With r2SCAN+rVV10 with independent particles and HSE06's gap, at long wavelengths, we obtain for CsRbH2 [R-3m] (gap: HSE06, wavelength: 589, thickness: 500) a long-wave refractive index by independent particles of 1.67 and a long-wave birefringence by independent particles of 0.002.